DFT results

Task: estimate the r²SCAN result for ScAl2BC2O2 (P-3m1).
Answer: unit cell volume 90.88 Å³ and number of formula units Z 1

Task: estimate the optB88-vdW result for TiCu4Al (Cmmm).
Answer: unit cell volume (12 atoms) 156.3 Å³

Q: What does r²SCAN give for YGaSn2 (I4/mmm)?
A: The unit cell volume (8 atoms) is 189.1 Å³ and the volume per atom is 23.64 Å³.

Q: What does r2SCAN+rVV10 give for Sb2GaP3 (P-6m2)?
A: The unit cell volume (6 atoms) is 148.0 Å³ and the volume per atom is 24.67 Å³.

Task: estimate the GGA-PBEsol result for cesium cadmium bromide (CsCdBr3) (P63/mmc).
Answer: unit cell volume (10 atoms) 338.2 Å³

Task: estimate the GGA-PBE result for MgAu (R-3m) (remark: doubtful: it relaxed to a cell whose proportions differ from the given one's by over 8%).
Answer: unit cell volume (hexagonal axes, 6 atoms) 119.1 Å³ and volume per atom 19.86 Å³

Q: What does r2SCAN+rVV10 give for C3H12GaP (P21/m)?
A: The unit cell volume (34 atoms) is 331.8 Å³.

Task: estimate the HSE result for Hf3TaC4 (Cmmm).
Answer: unit cell volume 192.9 Å³ and number of atoms in the cell 16

Q: What does r2SCAN+U+rVV10 give for Rb2MnI4 (P21/m)?
A: The unit cell volume is 610.8 Å³ and the number of formula units Z is 2.

Task: estimate the PET-OMAD-S (machine-learned potential) result for Mo3Sb2 (R-3m).
Answer: unit cell volume (hexagonal axes) 570.8 Å³ and number of formula units Z 6

Task: estimate the r²SCAN result for ScNi (Pm-3m).
Answer: unit cell volume (2 atoms) 31.13 Å³

Q: What does r²SCAN give for HoAl3C3 (P63/mmc)?
A: The unit cell volume (Z = 2) is 173.5 Å³ and the volume per atom is 12.39 Å³.

Q: What does r2SCAN+U give for MgCo4(P2O7)4 (P1)?
A: The unit cell volume is 466.2 Å³ and the number of atoms in the cell is 41.

Q: What does r²SCAN give for Ca7ZnSc16Se32 (C2/m)?
A: The unit cell volume is 2813 Å³ and the number of atoms in the cell is 112.

Task: estimate the r²SCAN result for Rb2CaInOF5 (I4mm).
Answer: unit cell volume (20 atoms) 335.6 Å³ and volume per atom 16.78 Å³

Q: What does r²SCAN give for FrTl5F6 (C2/m)?
A: The unit cell volume is 558.0 Å³, the number of formula units Z is 2 and the volume per atom is 23.25 Å³.